Computed values

A neutral vacancy on the In sublattice in monoclinic In₂Ag₂GeO₆ in C2/m (supercell of 33 atoms) was studied in hybrid DFT (HSE06) (remark: doubtful: the k-mesh, or the interpolation on it, may be too coarse), where its calculated ε(lowest unoccupied) − ε(highest occupied) equals 0.042 eV.

Within DFT (r2SCAN), orthorhombic Cu₄Gd₃Ge₄ in Immm is found to have a Gd 5d electron count per atom (filled states) of 2.3, an EF-referenced center of mass of the occupied Gd 5d partial DOS of -2.73 eV, a Gd 4f electron count per atom (filled states) of 7.0, an EF-referenced center of mass of the occupied Gd 4f partial DOS of -5.17 eV, a Cu 3d electron count per atom (filled states) of 9.7 and an EF-referenced center of mass of the occupied Cu 3d partial DOS of -3.21 eV.

orthorhombic SnSr₂O₃Se in Ama2 was studied in DFT (PBEsol), where its lowest ω_opt(Γ) (< 0 if imaginary) equals -60.03 cm⁻¹.

Within r2SCAN with HSE06 band edges, an Al-for-Si substitution in monoclinic CdCu₂SiSe₃S in Cm is found to have an acceptor ionization energy (0/−) of 0.08 eV and a transition level ε(0/−) measured down from the CBM of 1.60 eV.